Computed values

CaEu2Ag2(10-11) surface (#148) by RPBE (remark: on (10−11), nearest to Eu) => barrier to splitting adsorbed N2 in RPBE 1.44 eV, transition-state energy for splitting N2 in RPBE 0.28 eV